First-principles data

According to r²SCAN, LiGaSi2O6 in P21/c has an electron density of states mass of 0.46 m_e, an effective density of conduction states at 300 K of 7.8e+18 per cm³, a distance to the next conduction band of 1.76 eV, a hole mass of 7.2 m_e, a hole density of states mass of 12 m_e and an effective density of valence states at 300 K of 1e+21 per cm³.